Computed values

Compound  Space group  Method  Specific heat at constant volume at 298 K [J g⁻¹ K⁻¹]
La₂Mn₂O₃Se₂  I4/mmm, No. 139  r2SCAN  0.339
CmHBr₂  P6₃/mmc, No. 194  r2SCAN+rVV10  0.190
CaZn(TeO3)2  C2/c  r2SCAN+rVV10  0.431
BaSiAs₂  I-42d, No. 122  r2SCAN+rVV10  0.292
Na₅AmO₆  C2/m, No. 12  r2SCAN  0.545
CaCd2P2  P-3m1  r2SCAN  0.358
K2AuPO4  P21/m  r2SCAN  0.407
EuB4O7  Pmn21  r2SCAN  0.499
Ru₂Ge₃  Pbcn, No. 60  r2SCAN  0.274
cesium fluoborate (CsBF₄)  Pnma, No. 62  r2SCAN  0.497
C₇H₁₀O₅  P1, No. 1  r2SCAN+rVV10  1.03